* FeCrF6 [R-3]: hybrid DFT (HSE06) Eg^HSE06 3.84 eV
* CrSiO4 [I41md]: hybrid DFT (HSE06) Eg^HSE06 0.95 eV
* KNi2F8 [P-1]: hybrid DFT (HSE06) Eg^HSE06 1.93 eV
* EuF2 [P4/nmm]: hybrid DFT (HSE06) Eg^HSE06 2.70 eV